Calculated properties

r²SCAN+rVV10 with HSE06 band edges gives Te-site Se (Se_{Te}) in BiGaTe (Cm) (2a site at x = 0.78, y = 0, z = 0.21, growth conditions giving the lowest defect formation energy) a formation energy with the Fermi level at midgap of 0.07 eV.
r²SCAN+rVV10 with HSE06 band edges gives Ag on the Ga site (Ag_{Ga}) in Ag2GaAlTe4 (I-4) (under the most favorable growth conditions for the defect) (remark: further charges may be stable) a formation energy with the Fermi level at midgap of 0.53 eV.
r²SCAN with HSE06 band edges predicts that As-site Mo (Mo_{As}) in Na3Cd2AsO6 (C2/m) (under the most favorable growth conditions for the defect) (remark: further charges may be stable) has a formation energy with the Fermi level at midgap of -0.68 eV.
r²SCAN with HSE06 band edges gives Ta-site Co (Co_{Ta}) in TaVO5 (P21/c) (4e site at (0.06, 0.25, 0.36), most favorable growth conditions for the defect) a formation energy with the Fermi level at midgap of 2.72 eV.
r²SCAN with HSE06 band edges predicts that Zn on the Li site (Zn_{Li}) in LiZn(CO3)(OH) (Pmn21) (under the most favorable growth conditions for the defect) has a formation energy with the Fermi level at midgap of 0.81 eV.
r²SCAN+rVV10 with HSE06 band edges gives an interstitial Li atom (Li_{i}) in β-thorium tetrachloride (under the most favorable growth conditions for the defect) (remark: further charges may be stable) a formation energy with the Fermi level at midgap of -1.21 eV.
r²SCAN with HSE06 band edges gives Ca on the Sn site (Ca_{Sn}) in perovskite calcium stannate (under the most favorable growth conditions for the defect) (remark: further charges may be stable) a formation energy with the Fermi level at midgap of 2.85 eV.
r²SCAN with HSE06 band edges gives Ta-site Mo (Mo_{Ta}) in Ta2Pt3Se8 (Pbam) (under the most favorable growth conditions for the defect) (remark: further charges may be stable) a formation energy with the Fermi level at midgap of 0.54 eV.
r²SCAN with HSE06 band edges predicts that C on P's site in GaAlP2 (R3m) (site 3a at 0 0 0.12, in the growth that favours it most) has a formation energy with the Fermi level at midgap of 1.03 eV.
r²SCAN+rVV10 with HSE06 band edges predicts that an interstitial H atom (H_{i}) in Ba2Sr3As4 (P21/c) (under the most favorable growth conditions for the defect) (remark: further charges may be stable) has a formation energy with the Fermi level at midgap of 0.74 eV.
r²SCAN with HSE06 band edges gives C on O's site in Ni2Sc2O7 (Fd-3m) (site 48f at 0.34 0.12 0.12, in equilibrium with the phases into which the crystal would decompose) (remark: further charges may be stable) a formation energy with the Fermi level at midgap of 4.98 eV.
r²SCAN with HSE06 band edges gives a Zn vacancy (V_{Zn}) in HgZnS2 (P-4m2) (under the most favorable growth conditions for the defect) (remark: further charges may be stable) a formation energy with the Fermi level at midgap of 1.56 eV.
r²SCAN+rVV10 with HSE06 band edges gives a Te vacancy (V_{Te}) in Mg2Cd3TeS4 (I-4m2) (under the most favorable growth conditions for the defect) a formation energy with the Fermi level at midgap of 1.12 eV.
r²SCAN with HSE06 band edges predicts that In-site Zn (Zn_{In}) in InPS4 (I-4) (under the most favorable growth conditions for the defect) has a formation energy with the Fermi level at midgap of 0.09 eV.
r²SCAN+rVV10 with HSE06 band edges gives S vacancy in Bi4Se3S3 (Pmc21) (site 2b at 0.5 0.45 0.27, in the growth that favours it most) (remark: further charges may be stable) a formation energy with the Fermi level at midgap of 0.13 eV.
r²SCAN+rVV10 with HSE06 band edges predicts that a H vacancy (V_{H}) in C20H44Li2N4 (P-1) (2i site at (0.46, 0.12, 0.08), in equilibrium with the host's decomposition products) (remark: further charges may be stable) has a formation energy with the Fermi level at midgap of 1.54 eV.
r²SCAN with HSE06 band edges predicts that Ni on Te's site in CaTe2O5 (P21/c) (site 4e at 0.35 0.14 0.49, in the growth that favours it most) has a formation energy with the Fermi level at midgap of 1.69 eV.
r²SCAN with HSE06 band edges gives an O vacancy (V_{O}) in hafnium titanate (HfTiO4) (P-1) (2i site, fractional coordinates 0.29, 0.04, 0.38, growth regime where this defect forms most readily) (remark: further charges may be stable) a formation energy with the Fermi level at midgap of -0.55 eV.
r²SCAN+rVV10 with HSE06 band edges predicts that Sm on Ge's site in MgGeTe2 (R-3m) (in the growth that favours it most) has a formation energy with the Fermi level at midgap of 0.10 eV.
r²SCAN with HSE06 band edges gives Sn-site Ni (Ni_{Sn}) in stannite copper cadmium tin sulfide (under the most favorable growth conditions for the defect) a formation energy with the Fermi level at midgap of 1.11 eV.
r²SCAN with HSE06 band edges predicts that Mg-site Fe (Fe_{Mg}) in Cs4Mg3H10 (Cmce) (4a site (0, 0, 0), in equilibrium with the host's decomposition products) (remark: further charges may be stable) has a formation energy with the Fermi level at midgap of 0.44 eV.
r²SCAN with HSE06 band edges gives In on the Si site (In_{Si}) in thortveitite-type indium disilicate (under the most favorable growth conditions for the defect) a formation energy with the Fermi level at midgap of 3.15 eV.
r²SCAN+rVV10 with HSE06 band edges predicts that W-site Re (Re_{W}) in W2SeS3 (Pm) (1b lattice site, (x, y, z) = (0.49, 0.5, 1.0), growth limit where this defect forms most easily) has a formation energy with the Fermi level at midgap of 0.97 eV.
r²SCAN+rVV10 with HSE06 band edges gives Mo-site Re (Re_{Mo}) in Mo2Se3S (P3m1) (growth environment in which the defect forms most readily, lattice site 1b (1/3, 2/3, 0.49)) (remark: further charges may be stable) a formation energy with the Fermi level at midgap of 0.47 eV.
r²SCAN with HSE06 band edges predicts that Y-site Zr (Zr_{Y}) in gamma-yttrium disilicate (under the most favorable growth conditions for the defect) has a formation energy with the Fermi level at midgap of -0.35 eV.
r²SCAN with HSE06 band edges gives Cd vacancy in Cu2CdGeSe4 (Pmn21) (in the growth that favours it most) (remark: further charges may be stable) a formation energy with the Fermi level at midgap of 1.10 eV.
r²SCAN with HSE06 band edges gives Se-site As (As_{Se}) in Ag3AuSe2 (I4132) (under the most favorable growth conditions for the defect) a formation energy with the Fermi level at midgap of 0.88 eV.
r²SCAN+rVV10 with HSE06 band edges predicts that N on S's site in Ba5Se4S (Immm) (in the growth that favours it most) has a formation energy with the Fermi level at midgap of 1.59 eV.
r²SCAN with HSE06 band edges gives Zn vacancy in Mg3ZnO4 (P4/mmm) (in the growth that favours it most) (remark: further charges may be stable) a formation energy with the Fermi level at midgap of 0.26 eV.
r²SCAN+rVV10 with HSE06 band edges gives S vacancy in Bi3SbS6 (P21/m) (site 2e at 0.75 0.25 0.2, in the growth that favours it most) (remark: further charges may be stable) a formation energy with the Fermi level at midgap of 0.15 eV.
r²SCAN with HSE06 band edges predicts that Cd vacancy in MgCdSi2P4 (I-4) (in the growth that favours it most) has a formation energy with the Fermi level at midgap of 2.08 eV.
r²SCAN with HSE06 band edges predicts that an O vacancy (V_{O}) in AgC3O5N5 (P21/c) (position 4e, fractional coordinates 0.1, 0.66, 0.47, with the crystal's decomposition phases as atomic reservoirs) (remark: Its formation energy is below zero at every Fermi level, so either the crystal takes up this defect in bulk, or a competing phase that would limit it isn't listed) has a formation energy with the Fermi level at midgap of -1.16 eV.